DFT-r2SCAN predicts that monoclinic InNa5S4 (space group P2_1/m) has a zz component of the In electric-field-gradient tensor in its principal axis system of -1.62 ×10²¹ V/m², an In-site field-gradient asymmetry parameter of 0.67, an abs(C_Q) for In of 30.2 MHz and a highest-frequency In NQR line of 4.84 MHz.
r2SCAN+rVV10 gives RbSb2Se4 (space group P-1) a mass density of 5.08 g cm⁻³, a signed distance to the hull of all other phases (positive above) of -15 meV atom⁻¹ and an E_coh of 3.04 eV per atom.
SevenNet-l3i5 (machine-learned potential) gives cubic TaS2 (space group Pa-3) (remark: doubtful: it includes the strain energy of another functional's geometry) a total energy with respect to the R-3m structure of 387.2 meV atom⁻¹.
r2SCAN+rVV10 gives rhombohedral PaTl8Se6 (space group R-3) a conduction-band effective mass of 0.41 m_0.
DFT-r2SCAN predicts that cubic Zn2Pd6B (space group Fm-3m) has a λ at the reflectance dip of 720 nm and a reflectivity at the dip wavelength of 65 %.
DFT-HSE06 predicts that the monoclinic Nb13CuO33 (001) surface (space group C2/m) (outermost layer a half layer of NbO, subsurface O, from the bulk band edges) has a conduction band minimum below the vacuum level of 5.48 eV.
DFT-r2SCAN predicts that tetragonal CaSrF4 (space group I4_1/amd) (calculated at 600 K) has a κ_lat (a axis) of 2.4 W/m-K, a κ_lat (b axis) of 2.4 W/m-K and a c-axis lattice thermal conductivity of 2.6 W/m-K.
r2SCAN+rVV10 gives r-BS an average linear thermal expansion coefficient at room temperature of 6.1 ×10⁻⁶ K⁻¹, a mean coefficient of linear thermal expansion from 300 to 1000 K of 7.7 ×10⁻⁶ K⁻¹, a fully quasi-harmonic thermal expansion coefficient at room temperature of 6.3 ×10⁻⁶ K⁻¹, a mean Gruneisen coefficient γ(300 K) of 0.30, a rate of pressure rise with temperature at constant volume at room temperature of 0.57 MPa/K and a ZPE-induced relative change in equilibrium volume of 0.77 % of volume.
r2SCAN+rVV10 gives a neutral Cu vacancy in orthorhombic SnCu2Te3 (space group Imm2) (at the Cu-rich extreme) a formation energy of the unrelaxed defect of 0.30 eV and a total magnetic moment change ΔM of 0.0 μ_B.
HSEsol predicts that monoclinic TaAlO4 (space group C2/m) has a calculated min. direct gap of 6.14 eV, a calculated band-gap energy (incl. SOC) of 5.78 eV, a mass density of 6.53 g cm⁻³ and a signed distance to the hull of all other phases (positive above) of 6 meV atom⁻¹. Measurements on TaAlO4 (alumotantite, Pbcn) find a density of 7.47 g/cm³.
DFT-r2SCAN gives monoclinic Pt5CrNb (space group Pm) a magnetic moment per atom of 0.00 μB/atom.
r2SCAN+rVV10 predicts that Rb2YbCdAs2 (space group P-4m2) has a ⟨q_Bader⟩(Rb) of 0.72 e, a ⟨q_Bader⟩(Yb) of 1.35 e, a ⟨q_Bader⟩(Cd) of 0.20 e and a ⟨q_Bader⟩(As) of -1.50 e.
r2SCAN+rVV10 predicts that trigonal ThInLiCl6 (space group P-31c) has a zz component of the Cl electric-field-gradient tensor in its principal axis system of -2.77 ×10²¹ V/m², a Cl-site field-gradient asymmetry parameter of 0.93, an abs(C_Q) for Cl of 5.47 MHz and a highest-frequency Cl NQR line of 3.11 MHz.
r2SCAN+rVV10 gives the orthorhombic BiGa4As3 (010) surface (space group Amm2) (outermost layer Ga, subsurface 2 As and, on the other side, outermost layer Ga2BiAs, subsurface Ga) a mean E_surf of 0.67 J/m² and a mean tensile surface stress averaged over in-plane directions of 0.6 N/m.
r2SCAN+rVV10 gives C2/c Ta2O5(100) covered by Fm-3m YH2(111) a minimum distance across the interface d_min of 2.00 Å and an interface dipole of -1.65 eV.
r2SCAN shifted to the HSE06 gap predicts that orthorhombic PdRbH (space group Cmcm) has a refractive index along the a axis at 589 nm of 2.39, a refractive index n along [010] at λ = 589 nm of 2.27 and an index of refraction for c-polarized light (589 nm) of 3.33.
r2SCAN+U+rVV10 gives triclinic Cr2EuF12 (space group P-1) a NN Cr–F separation of 1.69 Å and a NN Eu–F separation of 2.32 Å.
DFT-PBEsol predicts that orthorhombic IrZrSi (space group Pnma) has a calculated VBM–CBM gap of 0.00 eV. In experiments on it, the band gap is 0 eV (C37 (Co2Si type), a metal, no gap).
DFT-r2SCAN gives monoclinic Zn2Eu2As3 (space group C2/m) a N_5d(E_F) of Eu in states/(eV·Eu atom) of 0.095, a N_4f(E_F) of Eu in states/(eV·Eu atom) of 0.26, a N_3d(E_F) of Zn in states/(eV·Zn atom) of 0.003, a N_4s(E_F) of As in states/(eV·As atom) of 0.010 and a N_4p(E_F) of As in states/(eV·As atom) of 0.082.
r2SCAN with HSE06 band edges predicts that interstitial O in V2O5 (space group Cc) (remark: further charges may be stable) has an E_CBM - E(3+/2+) of 2.12 eV, an E(2+/0) - E_VBM of 1.99 eV, an E(0/2-) - E_VBM of 2.15 eV and an E_CBM - E(0/2-) of 0.83 eV.
DFT-r2SCAN predicts that the monoclinic TiNdO3Cl (001) surface (space group C2/m) has a surface energy σ of 0.33 J/m².
DFT-r2SCAN gives the triclinic RuSrF6 (01-1) surface (space group P-1) (outermost layer F, subsurface F, F and SrRu) a site-projected magnetic moment of the outermost Ru atoms of 1.13 μ_B.
r2SCAN+rVV10 gives orthorhombic CH3N5 (space group P2_12_12_1) a ⟨q_Bader⟩(C) of 1.67 e, a ⟨q_Bader⟩(H) of 0.51 e and a ⟨q_Bader⟩(N) of -0.64 e.
DFT-r2SCAN gives CaBiF5 (space group C2/c) a mass density of 4.39 g cm⁻³.